{"formula": "cesium fluoride", "sg": "#194", "case": "temperature: 300", "xc": "Boltzmann equation in PET-MAD, on a structure that the potential relaxed and DFT didn't", "mean frequency-normalised phonon linewidth at 300 K from MLIP-based Boltzmann transport [%]": 13.77}
{"formula": "Zn₂BaTl₂Si₂Te₈", "sg": "#16", "case": "temperature: 300", "xc": "Boltzmann equation in PET-MAD, on a structure that the potential relaxed and DFT didn't", "mean frequency-normalised phonon linewidth at 300 K from MLIP-based Boltzmann transport [%]": 10.13}
{"formula": "CdHg₂Cs₂SiTe₆", "sg": "#15", "case": "temperature: 300", "xc": "Boltzmann equation in PET-MAD, on a structure that the potential relaxed and DFT didn't", "mean frequency-normalised phonon linewidth at 300 K from MLIP-based Boltzmann transport [%]": 10.04}
{"formula": "MgNaKBr₂Cl₂", "sg": "#62", "case": "temperature: 300", "xc": "Boltzmann equation in PET-MAD, on a structure that the potential relaxed and DFT didn't", "mean frequency-normalised phonon linewidth at 300 K from MLIP-based Boltzmann transport [%]": 9.08}
{"formula": "Bi₂AgLiSe₄", "sg": "#74", "case": "temperature: 300", "xc": "Boltzmann equation in PET-MAD, on a structure that the potential relaxed and DFT didn't", "mean frequency-normalised phonon linewidth at 300 K from MLIP-based Boltzmann transport [%]": 20.99}